Calculated properties

Al1 Cu2 Ga1 S2 Se2 (C2, #5), T/K = 300 by r²SCAN → phonon thermal conductivity in the a direction inside one 100 nm grain 2.6 W/m-K, b-axis κph within one 100 nm crystallite 2.4 W/m-K, intragranular κ_lat along the c axis (grain size 100 nm) 2.8 W/m-K
lithium tungstate (R-3, #148), T/K = 600 by r²SCAN → phonon thermal conductivity in the a direction inside one 100 nm grain 1.4 W/m-K, b-axis κph within one 100 nm crystallite 1.4 W/m-K, intragranular κ_lat along the c axis (grain size 100 nm) 1.8 W/m-K